Calculated properties

HSE06 gives K$_{4}$CdP$_{2}$ (space group R$\bar{3}$m) a calculated band gap of 1.52 eV. r²SCAN gives ordered NaCd$_{0.5}$Zn$_{0.5}$F$_{3}$ (space group P2$_{1}$/c) a density of 4.43 g/cm³ and a cohesive energy of 3.70 eV/atom. r²SCAN gives Li4MnH6 (space group Im-3m) a density of 1.48 g/cm³, an energy above competing phases of 43 meV/atom and a cohesive energy of 2.46 eV/atom. PET-OMAD, anharmonic (SCPH), on a structure that the potential relaxed and DFT didn't gives Ti$_{3}$PdPt$_{2}$Ge$_{3}$ (space group P3m1) (temperature: 300) a lowest static frequency in the superlattice at 300 K by SCPH in a learned potential of 34 cm⁻¹, a static frequency of the softest mode that doubles the cell at 300 K by SCPH in a learned potential of 34 cm⁻¹, a static frequency of the lowest optical mode at Γ, if it's polar, at 300 K by SCPH in a learned potential of 63 cm⁻¹, an anharmonicity σ at 300 K by SCPH in a learned potential of 0.16, a vibrational free energy at 300 K by SCPH in a learned potential of -12.2 meV per atom and a temperature from which it is stable by SCPH in a learned potential of 0.0 K.